Calculated properties

DFT (r2SCAN) run on NaLi₂Cu₂O₄ (C2/m) finished: energy above the hull (EAH) = 0.0 meV per atom, cohesive energy per atom = 3.98 eV per atom, mass density = 4.02 g cm⁻³
DFT (r2SCAN) run on Sr₂NpO₅(OH) (P1) finished: energy above the hull (EAH) = 76 meV per atom, cohesive energy per atom = 5.45 eV per atom, mass density = 5.75 g cm⁻³, E_form (SOC) = -2.753 eV per atom
r2SCAN+rVV10 run on Pb₂(AsF₆)(HF₂)F₂ (P1̄) finished: energy above the hull (EAH) = 0.0 meV per atom, cohesive energy per atom = 3.88 eV per atom, mass density = 6.12 g cm⁻³, E_form (SOC) = -2.360 eV per atom
DFT (r2SCAN) run on Sr₅Ta₄O₁₅ (P3̄c1) finished: energy above the hull (EAH) = 0.0 meV per atom, cohesive energy per atom = 6.80 eV per atom, mass density = 7.27 g cm⁻³, E_form (SOC) = -3.326 eV per atom
r2SCAN+rVV10 run on molybdenum oxytetrachloride (P1̄) finished: energy above the hull (EAH) = 16 meV per atom, cohesive energy per atom = 3.66 eV per atom, mass density = 3.02 g cm⁻³
r2SCAN+U run on CaTi₂O₄ (Pnma) finished: energy above the hull (EAH) = 15 meV per atom, mass density = 4.28 g cm⁻³
DFT (r2SCAN) run on Ac3Mg2TaO9 (P-3m1) finished: energy above the hull (EAH) = 0.0 meV per atom, cohesive energy per atom = 6.60 eV per atom, mass density = 8.94 g cm⁻³, E_form (SOC) = -3.426 eV per atom
r2SCAN+rVV10 run on GaGeAt (Cmcm) finished: energy above the hull (EAH) = 0.0 meV per atom, mass density = 6.27 g cm⁻³, E_form (SOC) = -0.134 eV per atom
r2SCAN+rVV10 run on Re₂Te₃S (P1̄) finished: energy above the hull (EAH) = 38 meV per atom, cohesive energy per atom = 4.70 eV per atom, mass density = 9.08 g cm⁻³, E_form (SOC) = -0.235 eV per atom
r2SCAN+rVV10 run on KTl2PaS4 (P2/m) finished: energy above the hull (EAH) = 14 meV per atom, cohesive energy per atom = 4.36 eV per atom, mass density = 5.97 g cm⁻³, E_form (SOC) = -1.229 eV per atom
DFT (r2SCAN) run on Ca₂TeO₅ (C2/c) finished: energy above the hull (EAH) = 8 meV per atom, cohesive energy per atom = 4.95 eV per atom, mass density = 4.50 g cm⁻³, E_form (SOC) = -2.362 eV per atom
DFT (r2SCAN) run on Pd₃(AsO₄)₂ (P1̄) finished: energy above the hull (EAH) = 72 meV per atom, cohesive energy per atom = 4.00 eV per atom, mass density = 5.36 g cm⁻³
DFT (r2SCAN) run on Na5TlS4 (P21/m) finished: energy above the hull (EAH) = 0.0 meV per atom, cohesive energy per atom = 3.01 eV per atom, mass density = 3.16 g cm⁻³, E_form (SOC) = -1.077 eV per atom
DFT (r2SCAN) run on GdOS (Cmce) finished: energy above the hull (EAH) = 23 meV per atom, cohesive energy per atom = 6.10 eV per atom, mass density = 6.61 g cm⁻³
DFT (r2SCAN) run on La₂BiF₁₁ (Ibam) finished: energy above the hull (EAH) = 93 meV per atom, cohesive energy per atom = 4.73 eV per atom, mass density = 4.65 g cm⁻³, E_form (SOC) = -3.276 eV per atom
DFT (r2SCAN) run on NaLi₂LaP₂ (P3̄m1) finished: energy above the hull (EAH) = 0.0 meV per atom, cohesive energy per atom = 3.58 eV per atom, mass density = 3.43 g cm⁻³
r2SCAN+rVV10 run on Nb₂OF₈ (P2/c) finished: energy above the hull (EAH) = 42 meV per atom, cohesive energy per atom = 5.42 eV per atom, mass density = 3.77 g cm⁻³
r2SCAN+rVV10 run on osmium trioxide difluoride (P2₁/c) finished: energy above the hull (EAH) = 0.0 meV per atom, cohesive energy per atom = 4.51 eV per atom, mass density = 6.02 g cm⁻³, E_form (SOC) = -1.352 eV per atom
DFT (r2SCAN) run on KYb(CO₃)₂ (C2/c) finished: energy above the hull (EAH) = 0.0 meV per atom, cohesive energy per atom = 5.71 eV per atom, mass density = 4.35 g cm⁻³, E_form (SOC) = -2.208 eV per atom
r2SCAN+U run on perovskite GdCoO₃ finished: energy above the hull (EAH) = 0.0 meV per atom, mass density = 8.29 g cm⁻³; vs lab value: density 8.397 g/cm³ (perovskite, from unit-cell volume)
DFT (r2SCAN) run on RbZnScF₆ (Imma) finished: energy above the hull (EAH) = 31 meV per atom, cohesive energy per atom = 4.72 eV per atom, mass density = 3.45 g cm⁻³
DFT (r2SCAN) run on Cd₂UTcO₈ (Cmmm) finished: energy above the hull (EAH) = 51 meV per atom, cohesive energy per atom = 5.07 eV per atom, mass density = 7.15 g cm⁻³, E_form (SOC) = -2.036 eV per atom
r2SCAN+rVV10 run on SrLaSbTe (R3m) finished: energy above the hull (EAH) = 66 meV per atom, cohesive energy per atom = 4.58 eV per atom, mass density = 5.46 g cm⁻³, E_form (SOC) = -1.713 eV per atom
DFT (r2SCAN) run on Sr₂CaPN (P4/mmm) finished: energy above the hull (EAH) = 64 meV per atom, cohesive energy per atom = 3.82 eV per atom, mass density = 3.58 g cm⁻³
DFT (r2SCAN) run on Li₄PbPdO₆ (C2) finished: energy above the hull (EAH) = 0.0 meV per atom, cohesive energy per atom = 4.04 eV per atom, mass density = 6.03 g cm⁻³, E_form (SOC) = -1.497 eV per atom
DFT (r2SCAN) run on Rb₂AgAlH₆ (I4/mmm) finished: energy above the hull (EAH) = 67 meV per atom, cohesive energy per atom = 2.38 eV per atom, mass density = 3.65 g cm⁻³
r2SCAN+U run on Li4MnOF5 (C2/m) finished: energy above the hull (EAH) = 74 meV per atom, mass density = 3.08 g cm⁻³
DFT (r2SCAN) run on Rb₃Nb₃O₆(BO₃)₂ (P31m) finished: energy above the hull (EAH) = 0.0 meV per atom, cohesive energy per atom = 6.13 eV per atom, mass density = 4.56 g cm⁻³
r2SCAN+rVV10 run on C₂₄H₁₆Cl₂CuN₂O₄ (P1̄) finished: energy above the hull (EAH) = 274 meV per atom, cohesive energy per atom = 5.27 eV per atom, mass density = 1.70 g cm⁻³
r2SCAN+rVV10 run on K₂NaYBr₆ (P2₁/c) finished: energy above the hull (EAH) = 7 meV per atom, cohesive energy per atom = 3.66 eV per atom, mass density = 3.48 g cm⁻³
DFT (r2SCAN) run on La2O(CN2)2 (C2/c) finished: energy above the hull (EAH) = 0.0 meV per atom, cohesive energy per atom = 6.48 eV per atom, mass density = 4.96 g cm⁻³
DFT (r2SCAN) run on Rb₂NaSnOF₅ (I4mm) finished: energy above the hull (EAH) = 53 meV per atom, cohesive energy per atom = 4.06 eV per atom, mass density = 4.31 g cm⁻³, E_form (SOC) = -2.753 eV per atom